Calculated properties

Calculations on GdAl12Pb16 in #217 with PBE+U (remark: another spin order may be lower) yield a net magnetic moment of 7.57 μB/formula unit.
Calculations on Ir2MnAl in #123 with PBEsol+SOC (remark: other calculations of this phase find no net moment) yield a magnetic moment per formula unit of 4.15 μB.